Task: estimate the DFT (r2SCAN) result for V2FeB2 [No. 127].
Answer: V 3d electron count per atom (filled states) 3.9, occupied V 3d band center relative to the Fermi level -2.49 eV, Fe 3d electron count per atom (filled states) 6.7, occupied Fe 3d band center relative to the Fermi level -2.62 eV, B 2p electron count per atom (filled states) 2.7 and occupied B 2p band center relative to the Fermi level -4.09 eV

Q: What does DFT (r2SCAN) give for TlHP2O7 [P21/c]?
A: The vibrational Helmholtz energy A_vib at 50 K is 110 meV per atom, the vibrational Helmholtz energy A_vib at 100 K is 108 meV per atom, the vibrational Helmholtz energy A_vib at 200 K is 98 meV per atom, the vibrational Helmholtz energy A_vib at 298 K is 82 meV per atom, the vibrational Helmholtz energy A_vib at 600 K is 5 meV per atom and the vibrational Helmholtz energy A_vib at 1000 K is -147 meV per atom.

Q: What does DFT (r2SCAN) give for LaNi2GaSb [P4/nmm]?
A: The main component Vzz of the EFG tensor at La is 1.20 ×10²¹ V/m², the EFG asymmetry parameter η at the La site is 0.00, the size of the La NMR quadrupolar coupling CQ is 5.98 MHz, the maximum lanthanum nuclear quadrupole resonance (NQR) frequency is 1.28 MHz, the main component Vzz of the EFG tensor at Ga is -1.04 ×10²¹ V/m² and the EFG asymmetry parameter η at the Ga site is 0.00.

Q: What does r²SCAN+rVV10 give for P63/mmc Cr2AlC(0001) on R-3m Sb(0001)?
A: The W_sep is 2.03 J/m2, the shortest interatomic distance across the interface is 2.56 Å and the contact potential difference is 0.43 eV.

Q: What does DFT (r2SCAN) give for Sc2PdCuIn4 [No. 38]?
A: The spectral reflectance R(λ) at 450 nm is 48 %, the spectral reflectance R(λ) at 550 nm is 51 %, the spectral reflectance R(λ) at 633 nm is 54 % and the spectral reflectance R(λ) at 650 nm is 55 %.

Q: What does HSE06+SOC give for conduction-band electrons in Ba3GeO5 [No. 140]?
A: The 300 K Seebeck coefficient when doped to 1e+18 carriers per cubic centimeter is -381 μV/K, the 300 K Seebeck coefficient when doped to 1e+19 carriers per cubic centimeter is -193 μV/K, the 300 K Seebeck coefficient when doped to 1e+20 carriers per cubic centimeter is -60 μV/K and the 300 K Seebeck coefficient when doped to 1e+21 carriers per cubic centimeter is -72 μV/K.

Q: What does r²SCAN+rVV10 give for Y6Sb2AsSe3 [No. 12]?
A: The DOS at the Fermi level is 0.34 per eV per atom.

Q: What does r²SCAN shifted to the HSE06 gap give for ordered CuI0.5Br0.25Cl0.25 [No. 121]?
A: The long-wavelength refractive index is 2.19, the ε∞ is 4.78, the real part of the complex refractive index at 589 nm is 2.31, the long-wavelength birefringence is 0.004, the birefringence value (Δn) at λ = 589 nm is 0.003 and the photon energy at which the direct absorption coefficient reaches 1 μm⁻¹ is 2.36 eV.